Simulation summary

GaAuO2 (R-3m)
functional: HSE06+D3
net magnetic moment: 0.00 μB per formula unit

Ba2SmZrO6 (C2/m)
functional: HSE06
remark: another spin order may be lower
net magnetic moment: 4.0 μB per formula unit

AgSe (P63mc)
functional: r2SCAN
net magnetic moment: 0.00 μB per formula unit

HfAsTe (Immm)
functional: r2SCAN+rVV10
net magnetic moment: 0.00 μB per formula unit

VHfS2Se2 (P-3m1)
functional: rMS-RPBEl
remark: another spin order may be lower
net magnetic moment: 1.05 μB per formula unit

Fe3Si (triiron silicide) (I4/mmm)
functional: LDA
net magnetic moment: 4.12 μB per formula unit

P4Se4 (I-42m)
functional: rev-vdW-DF2
net magnetic moment: 0.00 μB per formula unit

FeNO4 (C2)
functional: PBEsol
net magnetic moment: 0.00 μB per formula unit

Li2Zr4N5 (P-3m1)
functional: r2SCAN
net magnetic moment: 0.00 μB per formula unit

Ti2GeO6 (Ibam)
functional: r2SCAN
net magnetic moment: 0.00 μB per formula unit

AlPdZr (Amm2)
functional: PBEsol
remark: the magnetic order is undecided
net magnetic moment: 0.20 μB per formula unit

NiYBC (P4/nmm)
functional: PBEsol
net magnetic moment: 0.00 μB per formula unit